{"formula": "InGaAlSb3", "sg": "P1", "case": "P1 order", "xc": "HSE", "remark": "doubtful: it includes the strain energy of another functional's geometry", "energy relative to the ordered I4mm structure [meV/atom]": -0.819}